crystal & space group & functional & total magnetic moment [μB per formula unit] \\
\hline
delafossite AgRhO$_{2}$ & - & r2SCAN & 0.00 \\
La2YMgO5Cl & Pcca & r2SCAN+rVV10 & 0.00 \\